First-principles data

Formula  Space group  Theory  Result
Ir3Zn  I4/mmm  r²SCAN  interband contribution to ε_2 at 3 eV 23; interband contribution to ε_2 at 5 eV 6.2
GaPd2Sr2  Fdd2, No. 43  r²SCAN  interband contribution to ε_2 at 3 eV 6.8; interband contribution to ε_2 at 5 eV 4.5
AlIn2Pd8  Immm, No. 71  r²SCAN  interband contribution to ε_2 at 0.5 eV 79; interband contribution to ε_2 at 0.75 eV 43; interband contribution to ε_2 at 1 eV 32; interband contribution to ε_2 at 1.25 eV 28; interband contribution to ε_2 at 1.5 eV 25; interband contribution to ε_2 at 2 eV 15
La2SSb2Te  P4mm, No. 99  r2SCAN+rVV10  interband contribution to ε_2 at 3 eV 8.7; interband contribution to ε_2 at 5 eV 9.6
As2Ba2Pd  C2/m, No. 12  r2SCAN+rVV10  interband contribution to ε_2 at 3 eV 8.5; interband contribution to ε_2 at 5 eV 6.9
PdRh2Te6  C2/m, No. 12  r2SCAN+rVV10  interband contribution to ε_2 at 3 eV 15; interband contribution to ε_2 at 5 eV 6.1
FrGaP  Immm  r2SCAN+rVV10  interband contribution to ε_2 at 3 eV 4.2; interband contribution to ε_2 at 5 eV 7.4
AgGaSr3  Cmcm, No. 63  r2SCAN+rVV10  interband contribution to ε_2 at 0.5 eV 66; interband contribution to ε_2 at 0.75 eV 33; interband contribution to ε_2 at 1 eV 24; interband contribution to ε_2 at 1.25 eV 19; interband contribution to ε_2 at 1.5 eV 15; interband contribution to ε_2 at 2 eV 8.1
Ru2Sc3Si3  Cmcm, No. 63  r²SCAN  interband contribution to ε_2 at 3 eV 15; interband contribution to ε_2 at 5 eV 8.3
Bi2InPd9  P4/mmm, No. 123  r²SCAN  interband contribution to ε_2 at 3 eV 12; interband contribution to ε_2 at 5 eV 6.4
AgSrY2  P4mm, No. 99  r²SCAN  interband contribution to ε_2 at 0.5 eV 31; interband contribution to ε_2 at 0.75 eV 38; interband contribution to ε_2 at 1 eV 29; interband contribution to ε_2 at 1.25 eV 23; interband contribution to ε_2 at 1.5 eV 18; interband contribution to ε_2 at 2 eV 15
Ir2RhZr4  R-3m, No. 166  r²SCAN  interband contribution to ε_2 at 0.5 eV 37; interband contribution to ε_2 at 0.75 eV 27; interband contribution to ε_2 at 1 eV 23; interband contribution to ε_2 at 1.25 eV 22; interband contribution to ε_2 at 1.5 eV 23; interband contribution to ε_2 at 2 eV 16